The (102) surface of B2CS [I-42d] (ending in B over B2C2S2, from the bulk band edges) was studied in r²SCAN, where its VBM depth below vacuum equals 5.53 eV.